## HfMn4Zn in F-43m
PET-OMat-S (machine-learned potential) results
unit cell volume: 315.2 Å³
number of formula units Z: 4
volume per atom: 13.13 Å³

## AgNi3Cu3Al in R3m
MACE-MPA-0 (machine-learned potential) results
unit cell volume (hexagonal axes, 24 atoms): 300.2 Å³
volume per atom: 12.51 Å³

## SrCd$_{2}$SnSi in I4mm
HSE06 results
unit cell volume: 255.8 Å³
number of atoms in the cell: 10

## RuSb in Pnma
r2SCAN+rVV10 results
unit cell volume (Z = 4): 146.4 Å³
volume per atom: 18.30 Å³

## La$_{2}$YLuO$_{6}$ in P3m1
MACE-MPA-0+D3(BJ) (machine-learned potential) results
unit cell volume: 146.3 Å³
number of formula units Z: 1
volume per atom: 14.63 Å³

## Ga$_{2}$NP in Cm
HSE06+D3(BJ) results
unit cell volume (Z = 2): 121.5 Å³
volume per atom: 15.18 Å³

## Ca$_{3}$BAsO$_{3}$ in P6$_{3}$/mmc
BLYP results
unit cell volume (16 atoms): 285.0 Å³

## Pd$_{2}$AuZn in P4/mmm
PBEsol results
unit cell volume (4 atoms): 59.55 Å³

## PtAu$_{2}$ in C2/m
r²SCAN results
unit cell volume (Z = 4): 200.4 Å³
volume per atom: 16.70 Å³

## cubic spinel SiGe$_{2}$N$_{4}$
PBEsol results
unit cell volume (Z = 8): 526.4 Å³

## TiZrGe in Cmcm
PET-MAD-S 1.6 (machine-learned potential) results
unit cell volume (Z = 4): 221.5 Å³
volume per atom: 18.46 Å³

## Sc$_{5}$FeS$_{6}$ in P$\bar{3}$1m
r²SCAN results
remark: not the ground state
unit cell volume (Z = 1): 210.7 Å³

## ScNi2Cd in Fm-3m
r²SCAN results
unit cell volume (16 atoms): 239.6 Å³

## MgNbB$_{4}$ in Pmmm
r²SCAN results
unit cell volume: 55.26 Å³
number of formula units Z: 1

## WSi$_{2}$N$_{4}$ in P6$_{3}$/mmc
r²SCAN results
unit cell volume (Z = 2): 147.0 Å³

## ICl in P2$_{1}$/c
r2SCAN+D4 results
unit cell volume (Z = 8): 558.2 Å³

## SnAs$_{2}$S$_{2}$Te$_{2}$ in I$\bar{4}$m2
PBE results
unit cell volume (14 atoms): 360.0 Å³

## AgScTe2 in R-3m
r2SCAN+rVV10 results
unit cell volume (hexagonal axes): 316.9 Å³
number of atoms in the cell: 12

## Zn$_{2}$SiO$_{4}$ in Pmn2$_{1}$
r²SCAN results
unit cell volume (14 atoms): 174.7 Å³
volume per atom: 12.48 Å³

## MgIn$_{14}$RuO$_{24}$ in C2
r²SCAN results
unit cell volume: 1028 Å³
number of atoms in the cell: 80

## CdHfZn4 in P6/mmm
PBEsol results
unit cell volume: 97.62 Å³
number of formula units Z: 1

## Ti$_{2}$MoNi in Fm$\bar{3}$m
OFR2 results
unit cell volume (16 atoms): 227.3 Å³
volume per atom: 14.20 Å³

## Ta$_{2}$NbGa$_{2}$ in P4/mbm
HSE06 results
unit cell volume (Z = 2): 165.3 Å³

## Cd4Hg2S4TeSe in P1
MACE-MPA-0 (machine-learned potential) results
unit cell volume (12 atoms): 344.8 Å³
volume per atom: 28.73 Å³

## Ti$_{3}$Hf$_{2}$C$_{2}$N$_{3}$ in R3m
r²SCAN results
unit cell volume (hexagonal axes): 320.7 Å³
number of formula units Z: 3

## ordered Sn$_{0.375}$Ge$_{0.625}$ in P3m1
PBE results
unit cell volume: 227.0 Å³
number of atoms in the cell: 8

## AlCu in R$\bar{3}$m
EAM (force field) results
unit cell volume (hexagonal axes): 77.89 Å³
number of formula units Z: 3

## LiIn$_{2}$ in P$\bar{3}$m1
r²SCAN results
unit cell volume: 68.06 Å³
number of formula units Z: 1

## stannite Ag$_{2}$CdGeSe$_{4}$
PET-MAD-S 1.6+D3(BJ) (machine-learned potential) results
unit cell volume: 414.5 Å³
number of atoms in the cell: 16
volume per atom: 25.91 Å³

## BaAl$_{2}$HfO$_{6}$ in I$\bar{4}$2m
r²SCAN results
unit cell volume (20 atoms): 213.5 Å³

## BaAgCuPb2 in P4/nmm
HSE12 results
unit cell volume: 270.5 Å³
number of formula units Z: 2

## Y2AuAg3 in P4mm
TM results
unit cell volume (6 atoms): 123.8 Å³